First-principles data

Within r2SCAN, RhPdZnIn [F-43m] is found to have a real dielectric function ε1(633 nm) of -4.3 and an imaginary relative permittivity (2nk) at 633 nm of 15. La2MgS3 [P-3m1] was studied in r2SCAN, where its real dielectric function ε1(633 nm) equals -3.4 and its imaginary relative permittivity (2nk) at 633 nm equals 4.1. Ag4Au3Zn [Immm] was studied in r2SCAN, where its real dielectric function ε1(633 nm) equals -17 and its imaginary relative permittivity (2nk) at 633 nm equals 2.8.